compound & space group & system & functional & remark & result \\
\hline
BiCaRbBr$_6$ & P312 & - & r2SCAN+rVV10 & - & DOS-weighted average of E − E$_{VBM}$ over occupied Br 4p states -1.20 eV \\
Rb3KAg2H6 & P-3m1 & - & r²SCAN & - & calculated band gap 2.5 eV \\
Pb2HgSeTe2 & I4/mmm & - & r²SCAN & - & formation energy from the elements -0.3 eV per atom \\
AlGaV$_3$ & C2/m & - & r²SCAN & - & elastic stiffness C46 -18.0 GPa \\
Cr$_8$P$_5$ & Amm2 & (031) surface, P termination above Cr and, on the other side, Cr termination above Cr and P & r²SCAN & - & mean E$_{surf}$ 1.49 J/m^2; isotropic part of the mean tensile surface stress 0.0 N/m \\
In$_4$NP$_2$As & Pm & $\mathrm{Si_{As}}$, 1 of 4 replaced & MACE-MPA-0 (machine-learned potential) & - & ΔE$_{sub}$ 1.3 eV \\
a-Mg$_{0.36}$Al$_{0.33}$Si$_{0.31}$O$_{1.475}$ & - & - & r2SCAN+rVV10 & a learned potential made the glass & mass per unit volume 2.894 g/cm3; Young's modulus E 112.434 GPa; avg. CN of cations 4.428; bond length averaged over all bonds 1.843 Å; energy of formation from the elements -3.067 eV per atom \\
ordered La$_3$IrSe$_{1.5}$S$_{0.5}$ & C2/m & - & r2SCAN+rVV10 & - & bulk modulus B 72 GPa \\